DFT results

Crystal, Symmetry, Method, Result
orthorhombic Fe2NiSn3, "Cmmm, no. 65", PET-OMat-S (machine-learned potential), volume of the unit cell 212.9 Å³; number of atoms in the cell 12; volume per atom 17.74 Å³
hexagonal CCsO5Pu, "P6_3/mmc, no. 194", r2SCAN+U, unit cell volume (16 atoms) 272.0 Å³